Q: What does r2SCAN give for GdO2 (space group C2/m) (at T = 300 K)?
A: The κph is 12 W/mK, the isotope-pure lattice thermal conductivity (LTC) is 12 W/mK, the lattice thermal conductivity at a grain size of 100 nm is 7.3 W/mK, the phononic thermal diffusivity is 4.8 mm²/s, the isochoric heat capacity per unit volume is 2.50 MJ/(m³ K) and the heat-capacity-weighted mean anharmonic linewidth relative to frequency (%) is 1.6.

Task: estimate the r2SCAN+rVV10 result for CsTbS2 (space group R-3m) (at T = 600 K).
Answer: lattice thermal conductivity κL in the a direction 2.0 W/mK, b-axis lattice thermal conductivity 2.0 W/mK and lattice thermal conductivity κl in the c direction 1.4 W/mK

Task: estimate the r2SCAN result for LaZrO2N (space group Pnma) (at 600 K).
Answer: lattice thermal conductivity κL in the a direction 1.9 W/mK, b-axis lattice thermal conductivity 2.5 W/mK and lattice thermal conductivity κl in the c direction 2.1 W/mK

Task: estimate the r2SCAN+rVV10 result for K3BP2 (space group C2/c) (at T = 300 K).
Answer: lattice thermal conductivity κL in the a direction 1.2 W/mK, b-axis lattice thermal conductivity 0.86 W/mK and lattice thermal conductivity κl in the c direction 1.3 W/mK

Q: What does r2SCAN give for Ag2ZrTeO6 (space group R-3) (at 600 K)?
A: The κph is 2.2 W/mK, the isotope-pure lattice thermal conductivity (LTC) is 2.2 W/mK, the lattice thermal conductivity at a grain size of 100 nm is 2.0 W/mK, the phononic thermal diffusivity is 0.69 mm²/s, the isochoric heat capacity per unit volume is 3.16 MJ/(m³ K) and the heat-capacity-weighted mean anharmonic linewidth relative to frequency (%) is 6.6.

Task: estimate the r2SCAN+rVV10 result for CrNbS5 (space group P21/m) (at T = 300 K) (remark: metallic, and in good metals electrons carry most of the heat; the lattice part leaves out scattering by electrons, so may be too high).
Answer: lattice thermal conductivity κL in the a direction 3.1 W/mK, b-axis lattice thermal conductivity 16 W/mK and lattice thermal conductivity κl in the c direction 5.6 W/mK

Task: estimate the r2SCAN result for Ti2S (space group Pnnm) (at 600 K) (remark: metallic, and in good metals electrons carry most of the heat; by PBEsol, their part is 8.7 W/(m K) at 300 K; the lattice part leaves out scattering by electrons, so may be too high).
Answer: lattice thermal conductivity κL in the a direction 4.1 W/mK, b-axis lattice thermal conductivity 3.9 W/mK and lattice thermal conductivity κl in the c direction 8.6 W/mK

Q: What does r2SCAN give for CaCd2As2 (space group P-3m1) (at 300 K)?
A: The κph is 2.4 W/mK, the isotope-pure lattice thermal conductivity (LTC) is 2.4 W/mK, the lattice thermal conductivity at a grain size of 100 nm is 1.5 W/mK, the phononic thermal diffusivity is 1.4 mm²/s, the isochoric heat capacity per unit volume is 1.65 MJ/(m³ K) and the heat-capacity-weighted mean anharmonic linewidth relative to frequency (%) is 3.8.